Calculated properties

SevenNet-l3i5 (machine-learned potential) run on Rh3PdGa2 [P2/m] finished: cell volume V = 86.10 Å³, number of atoms in the cell = 6, volume per atom = 14.35 Å³
r²SCAN run on La2Cu4Zn3Hg [C222] finished: cell volume V = 376.6 Å³, number of formula units Z = 2
r2SCAN+rVV10 run on GaAl3Sb4 [#215] finished: cell volume V = 232.2 Å³, number of formula units Z = 1
r2SCAN+rVV10 run on Mn2Co2Si [#109] finished: cell volume V (40 atoms) = 460.4 Å³, volume per atom = 11.51 Å³